| formula | symmetry | case | functional | result |
|---|---|---|---|---|
| Cs2SnBrCl3I2 | Cm | - | PBEsol | electron effective mass m* 0.36 m_e |
| Au4Zn2Al | I4/mmm | +0.8% biaxial strain in the (001) plane | SCAN+rVV10 | electronic DOS in a window of about ±0.2 eV centered on the Fermi energy 0.282 states/eV per atom |
| SrAuO2 | C2/m | - | HSE06 | calculated E_g^dir 2.875 eV |
| La₂MnGa₆ intermetallic | No. 225 | - | r2SCAN + spin-orbit coupling | orbital moment per Mn atom (M ∥ a) 0.011 μB |